## AgIn₂AsS₂ in I4̄m2, #119, Ag(In)
r2SCAN+rVV10 with HSE06 band edges results
remark: further charges may be stable
number of unpaired electrons in the -1 charge state: 1